First-principles data

monoclinic TiIrRh in P2/c | DFT-PBEsol | unit cell volume 340.1 Å³ | number of formula units Z 8
HfZrGe in P4/nmm | DFT-HSE06 | unit cell volume (6 atoms) 119.5 Å³ | volume per atom 19.92 Å³
Cd2SiO4 in Fd-3m | DFT-r2SCAN | unit cell volume 656.9 Å³ | number of atoms in the cell 56
orthorhombic TiMoSi₂ in Pmm2 | DFT-r2SCAN | unit cell volume (Z = 1) 58.08 Å³ | volume per atom 14.52 Å³
Na2GeO2Te in P21 | DFT-r2SCAN | unit cell volume (12 atoms) 260.3 Å³
tetragonal MgFeRh₄Al₂ in P4/mmm | MACE-MPA-0 (machine-learned potential) | unit cell volume (8 atoms) 111.3 Å³
tetragonal SrIrBe in P4/nmm | vdW-DF3-opt2 | unit cell volume 144.3 Å³ | number of atoms in the cell 6
CrIr4Ru in Amm2 | DFT-PBEsol | unit cell volume (12 atoms) 161.7 Å³